{"compound": "tantalum nickel sulfide (Ta₂NiS₅)", "space_group": "Cmcm", "method": "vdW-DF-cx", "cell volume [Å³]": 616.3, "number of formula units Z": 4}
{"compound": "Sr₉Sb₂Se₆", "space_group": "P-31m", "method": "r²SCAN+rVV10", "conventional cell volume [Å³]": 588.4, "number of formula units Z": 1}
{"compound": "In₂GaScN₄", "space_group": "Amm2", "method": "r²SCAN-L", "unit cell volume [Å³]": 229.1, "number of formula units Z": 2, "volume per atom [Å³]": 14.32}
{"compound": "W2Si3O12", "space_group": "C2/c", "method": "r2SCAN meta-GGA", "unit-cell volume [Å³]": 839.8, "number of formula units Z": 4}
{"compound": "In₂PAs", "space_group": "P-4m2", "method": "GGA-PBEsol", "unit cell volume [Å³]": 107.0, "number of formula units Z": 1}
{"compound": "SrHf₂N₃", "space_group": "P-3m1", "method": "r²SCAN+rVV10", "cell volume V (Z = 1) [Å³]": 78.96}
{"compound": "Ce₂Mn₂SiGe", "space_group": "P4mm", "method": "HSEsol", "unit cell volume (6 atoms) [Å³]": 108.3, "volume per atom [Å³]": 18.06}
{"compound": "GeSb₂Se₂Te₂", "space_group": "R3m", "method": "rVV10", "unit-cell volume (hexagonal axes) [Å³]": 624.1, "number of atoms in the cell": 21}